Calculated properties

Compound & Symmetry & Theory & Lightness in the CIE L*a*b* color space & CIELAB red-green coordinate a* & Colour coordinate b* & C* value in CIELAB color space \\
\hline
Pt3Au & Pm-3m, no. 221 & r2SCAN & 88 & -2 & 6 & 6 \\
Pt9InSn2 & P4/mmm, no. 123 & r2SCAN & 85 & -4 & 5 & 6 \\
Y2PdCu2 & C2/m, no. 12 & r2SCAN & 78 & 4 & 6 & 7 \\
Ca2PdCu3Sn4 & P-4m2, no. 115 & r2SCAN & 79 & 11 & 14 & 17 \\
GeSi2P4 & P-42m, no. 111 & r2SCAN & 67 & 1 & -2 & 2 \\
Y3IrAg & Fmmm & r2SCAN & 77 & 2 & 8 & 9 \\
Ni2InSn & Pmm2, no. 25 & r2SCAN & 75 & 7 & 10 & 12 \\
YMg4In2 & P42/mnm, no. 136 & r2SCAN & 84 & 0.00 & 2 & 2 \\
Pd2AuSn4 & C2/m, no. 12 & r2SCAN & 86 & 0.00 & 3 & 3 \\
RhInBi & F-43m, no. 216 & r2SCAN & 82 & -6 & 1 & 6 \\
CaLaPd2Zn2 & P-3m1, no. 164 & r2SCAN & 80 & 3 & 7 & 7 \\
dimolybdenum nitride (Mo2N) & Pmmn, no. 59 & r2SCAN & 79 & 0.00 & -2 & 2 \\
MgZn14Ga & Amm2, no. 38 & r2SCAN & 93 & 0.00 & -2 & 2 \\
ScTa4B6 & Cmmm, no. 65 & r2SCAN & 75 & 1 & 5 & 5 \\
Sr3Mg7Ga4 & C2/m, no. 12 & r2SCAN & 81 & 0.00 & -2 & 2 \\
ScMg3Rh3 & Cmmm, no. 65 & r2SCAN & 77 & -1 & 3 & 3 \\